Computed values

Calculations on SmFeSi (space group P4/nmm) with r2SCAN meta-GGA yield an EFG tensor eigenvalue V$_{zz}$ for Fe of -0.75 ×10²¹ V/m², an EFG asymmetry parameter η at the Fe site of 0.33, an EFG tensor eigenvalue V$_{zz}$ for Si of 0.78 ×10²¹ V/m² and an EFG asymmetry parameter η at the Si site of 0.27.
Calculations on Zr$_6$CrIn$_2$ (space group P$\bar{6}$2m) with r2SCAN meta-GGA yield a largest sphere-integrated spin magnetic moment of 2.76 μB.
Calculations on CoNi$_2$Ga (space group P4/mmm) with HSE06 hybrid DFT yield a net magnetic moment μ of 0.62 μB/atom.
Calculations on NiTiO3 (space group R3c) (at 600 K) with r2SCAN+U yield a cubic-to-harmonic force ratio in percent at classical thermal displacements of 22, a percentage of the inverse lifetime of heat-carrying phonons due to four-phonon collisions of 8 and a tunnelling contribution as a percentage of thermal conductivity of 11.
With r2SCAN meta-GGA, we obtain for Y$_2$RuIn$_3$ (space group P6$_3$/mmc) a density of states within about 0.4 eV of the Fermi energy of 0.524 states/eV per atom.
Calculations on holes in KTbS2 (space group R-3m) with HSE06 hybrid DFT yield an absolute Seebeck coefficient S(T = 900 K) at doping level N = 1e+18 cm⁻³ of 716 μV/K, an absolute Seebeck coefficient S(T = 900 K) at doping level N = 1e+19 cm⁻³ of 518 μV/K, an absolute Seebeck coefficient S(T = 900 K) at doping level N = 1e+20 cm⁻³ of 323 μV/K and an absolute Seebeck coefficient S(T = 900 K) at doping level N = 1e+21 cm⁻³ of 153 μV/K.
Calculations on SrLa$_4$ON$_4$ (space group I4/m) with HSE06 hybrid DFT yield a computed direct gap E$_g$^dir of 1.37 eV, a ρ of 6.49 g cm⁻³ and a formation energy with respect to competing phases of 24 meV/atom.
With r2SCAN meta-GGA, we obtain for Sc$_3$NbCo$_4$ (space group I4/mmm) a K$_0$ of 125 GPa.
Calculations on HfWCu$_4$ (space group F$\bar{4}$3m) with DFT (PBEsol) yield a K$_0$ of 186 GPa.
Calculations on CdF$_6$In$_2$Mn (space group No. 225) (constrained to the In$_2$MnZnF$_6$ lattice) with r2SCAN meta-GGA yield a mean nearest-neighbour (NN) spacing of 2.221 Å and a ⟨d$_{NN}$⟩ (Cd site, 6-fold coordination) of 2.151 Å.
With r2SCAN+rVV10, we obtain for Ca$_4$SiAs (space group I4mm) a formation energy from the elements of -0.77 eV/atom.
Calculations on MgNi$_2$RhC (space group P4/mmm) with r2SCAN meta-GGA yield an interband contribution to ε$_2$ at 3 eV of 8.7 and an interband contribution to ε$_2$ at 5 eV of 5.4.
With r2SCAN + spin-orbit coupling, we obtain for electrons in Bi2B8O15 (space group P-1) (remark: The electrons are so heavy that they may hop rather than move in bands, which the calculation assumes) an absolute Seebeck coefficient S(T = 300 K) at doping level N = 1e+18 cm⁻³ of -697 μV/K, an absolute Seebeck coefficient S(T = 300 K) at doping level N = 1e+19 cm⁻³ of -499 μV/K, an absolute Seebeck coefficient S(T = 300 K) at doping level N = 1e+20 cm⁻³ of -301 μV/K and an absolute Seebeck coefficient S(T = 300 K) at doping level N = 1e+21 cm⁻³ of -113 μV/K.
Calculations on FeTiSnO6 (space group P-31c) with r2SCAN+U+rVV10 yield a formation energy from the elements of -2.00 eV/atom.
Calculations on a titanium orthosilicate(010) slab (space group Cmmm) (12.6 Å slab) with r2SCAN meta-GGA yield a surface energy γ of 1.18 J m-2.
With r2SCAN meta-GGA, we obtain for Hf$_2$Co$_2$Pd (space group P4/mbm) a formation energy from the elements of -0.39 eV/atom.
Calculations on Tl6SnCl8 (space group R-3) with r2SCAN+rVV10 yield a volume per atom of 31.0 Å^3/atom.
Calculations on NaNpSn$_2$I$_8$ (space group P2/m) with r2SCAN+U yield an average Bader volume of Na of 10.6 Å3, an average Bader volume of Np of 23.9 Å3, an average Bader volume of Sn of 26.0 Å3 and an average Bader volume of I of 53.1 Å3.
Calculations on RhInBr6 (space group C2) with PET-OMat-S+D3(BJ) (machine-learned potential) yield a modulus of rigidity (Hill average) of 8.66 GPa, a Young's modulus (Voigt–Reuss–Hill average) of 22.09 GPa and a ν$_H$ of 0.276.
Calculations on Y$_2$GeBr$_2$ (space group P$\bar{3}$m1) with r2SCAN + spin-orbit coupling yield a spin splitting ΔE$_{VB}$ of 0.00 meV, a valence-band spin-splitting coefficient α of 0.00 eV Å, a magnitude of the conduction-band spin splitting of 0.00 meV and a linear spin-splitting coefficient of the conduction band of 0.00 eV Å.
With r2SCAN with HSE06 band edges, we obtain for H$_\text{i}$ in Mg$_2$AsN$_3$ (space group Cmc2$_1$) (under the most favorable growth conditions for the defect) a ΔE$_f$(q = +1) with the Fermi energy at the VBM of -0.76 eV and a ΔE$_f$(q = -1) with the Fermi energy at the VBM of 5.53 eV.
Calculations on KUO3 (space group Pm-3m) with r2SCAN meta-GGA yield a K$_0$ of 145 GPa.
Calculations on Tb$_2$Cu(SO$_4$)$_2$(OH)$_4$ (space group P2$_1$/c) with r2SCAN meta-GGA yield a vibrational Helmholtz free energy at 50 K of 128 meV/atom, a vibrational Helmholtz free energy at 100 K of 126 meV/atom, a vibrational Helmholtz free energy at 200 K of 119 meV/atom, a vibrational Helmholtz free energy at 298 K of 105 meV/atom, a vibrational Helmholtz free energy at 600 K of 34 meV/atom and a vibrational Helmholtz free energy at 1000 K of -108 meV/atom.
With r2SCAN+rVV10, we obtain for LaSeCl (space group Pnma) an energy separation between the two highest valence bands of 0.13 eV.
With r2SCAN meta-GGA, we obtain for Sr$_2$Pt$_4$CuGe$_3$ (space group P$\bar{4}$m2) a ρ × λ (worst axis) of 26.1 ×10⁻¹⁶ Ω m².
Calculations on CdZnS$_2$ (space group P$\bar{4}$m2) with r2SCAN meta-GGA yield a root-mean-square displacement of Cd along one axis at 0 K of 0.045 Å, a root-mean-square displacement of Zn along one axis at 0 K of 0.049 Å and a root-mean-square displacement of S along one axis at 0 K of 0.051 Å.
With HSE06 + spin-orbit coupling, we obtain for mobile holes (h⁺) in LiGaRh$_4$O$_8$ (space group F$\bar{4}$3m) an absolute Seebeck coefficient S(T = 600 K) at doping level N = 1e+18 cm⁻³ of 835 μV/K, an absolute Seebeck coefficient S(T = 600 K) at doping level N = 1e+19 cm⁻³ of 637 μV/K, an absolute Seebeck coefficient S(T = 600 K) at doping level N = 1e+20 cm⁻³ of 439 μV/K and an absolute Seebeck coefficient S(T = 600 K) at doping level N = 1e+21 cm⁻³ of 245 μV/K.
Calculations on Ba$_2$AgAl$_4$Si$_3$ (space group P$\bar{4}$m2) with r2SCAN meta-GGA yield a N(E$_F$) of 0.31 per eV per atom.
With HSE06 hybrid DFT, we obtain for O$_\text{Br}$ in praseodymium oxybromide (space group P4/nmm) (remark: 4f levels left out) a charge-state transition level (+1/0) referenced to the VBM of 1.67 eV, a charge-state transition level (+1/0) under the CBM of 3.86 eV, a charge-state transition level (0/-1) referenced to the VBM of 2.08 eV and a charge-state transition level (0/-1) under the CBM of 3.45 eV.
With r2SCAN meta-GGA, we obtain for CaNiZnGe2 (space group I-4m2) (remark: metallic, and in good metals electrons carry most of the heat) a K/μ of 2.03, a longitudinal speed of sound of 4.93 km/s, a transverse elastic wave velocity v$_t$ of 2.69 km/s, an average speed of sound of 3.00 km/s, a characteristic Debye temperature Θ of 345 K and a minimum lattice thermal conductivity of 0.86 W/m·K.
Calculations on vanadium monohydride (space group Cccm) with DFT-LDA yield a computed band-gap energy of 0.00 eV.
Calculations on Hf$_2$NbN (space group Cmmm) with MACE-MPA-0 (machine-learned potential) yield a frequency of the lowest Γ-point optical mode (negative values denote imaginary frequencies) of 71.47 cm-1.